Calculated properties

Crystal & Space group & System & Method & Remark & net magnetic moment μ [μB/atom] \\
\hline
Mn2IrCo2PdGa2 & P-4m2 & under biaxial strain of +2.4% in the (001) plane & PBEsol & - & 1.13 \\
LiPuI4 & P2/m & - & r2SCAN+rVV10 & - & 0.00 \\
CsMnInCl6(11-20) surface & P312 & 9.8 Å thin film & HSE06 & - & 0.56 \\
HfTaC & Pnma & - & r2SCAN & - & 0.00 \\
AgMg2ScS4 & P2/m & - & r2SCAN & - & 0.00 \\
KNi2CoO6 & Cmcm & - & r2SCAN+U & - & 0.00 \\
Tl2AcNp3O12 & R-3m & - & r2SCAN & - & 0.00 \\
Ge2Br & P-3m1 & - & rev-vdW-DF2 & - & 0.00 \\
V3FeGa2 & Cmmm & - & r2SCAN & - & 0.00 \\
Ag5Si2 & Cmcm & - & r2SCAN & - & 0.00 \\
LuVAsO & Pmma & - & B1WC & - & 0.00 \\
Dy3Ni2Ge3 & Cmcm & - & r2SCAN & 4f moments left out & 0.00 \\